Crystal & Symmetry & Theory & Density [g/cm³] & Energy above competing phases [meV/atom] & Cohesive energy [eV/atom] \\
\hline
Cs$_4$FeS$_2$I$_2$ & Cmmm & r2SCAN+rVV10 & 4.09 & 48 & 3.29 \\